formula	space group	theory	CIELAB lightness L*	CIE a*	b* value	C* (CIELAB color)
monoclinic VNi2PdPt	P21/m	r²SCAN	87	-1	1	1
orthorhombic PdPt8In2	Immm	r²SCAN	85	0.00	4	4
orthorhombic Y3PdPt2	Cmmm	r²SCAN	75	2	15	15
tetragonal Sr3LaSi8	P-4m2	r²SCAN	74	3	5	6